Computed values

| Compound | Space group | Functional | Plasmonic figure of merit −ε′/ε″ at 633 nm | Solar absorptance αs (opaque) [%] | Light transmittance τv of a 10 nm layer [%] | Absorptive part ε2 of the interband dielectric function averaged from 800 to 2500 nm |
|---|---|---|---|---|---|---|
| Y4Te3 | I-43d | r2SCAN+rVV10 | 0.34 | 43 | 39 | 52 |